First-principles data

HSE06 hybrid DFT predicts that the (010) surface of Ta3LaSr2O11 (space group Immm, No. 71) (outermost layer half a layer of O, subsurface half a layer of O and Sr2LaTa3O3, from the bulk band edges) has a surface electron affinity of 3.6 eV. r2SCAN+rVV10 predicts that the (101) surface of scheelite-type hafnium germanate (4.4 Å thin film) has a surface electron affinity of 3.2 eV. rSCAN gives the (100) surface of strontium trisulfide (SrS3) (space group Aea2, No. 41) (16.9 Å thin film) a surface electron affinity of 3.3 eV. r2SCAN meta-GGA predicts that the (0001) surface of SrZrB2O6 (space group R-3, No. 148) (outermost layer half a layer of Sr, subsurface BO3, from the bulk band edges) has a surface electron affinity of -0.3 eV. r2SCAN+rVV10 gives the (011) surface of scandium thiophosphate (ScPS4) (space group P-1, No. 2) (outermost layer S, subsurface S, P and Sc, from the bulk band edges) a surface electron affinity of 4.8 eV. r2SCAN+rVV10 gives the (010) surface of MnMg2Te3 (space group Cc, No. 9) (outermost layer MgMnTe2, subsurface Mg2Te2, from the bulk band edges) a surface electron affinity of 3.4 eV. r2SCAN meta-GGA predicts that the (001) surface of CaMg3SiN4 (space group I41/a) (ending in Ca over N, from the bulk band edges) has a surface electron affinity of 0.3 eV. HSE06 hybrid DFT predicts that the (001) surface of syngenite (K2Ca(SO4)2·H2O) (outermost layer O, subsurface O and S, from the bulk band edges) has a surface electron affinity of 0.6 eV. DFT-LDA predicts that the (110) surface of chalcopyrite lithium aluminum ditelluride (20.2 Å thin film) has a surface electron affinity of 3.7 eV.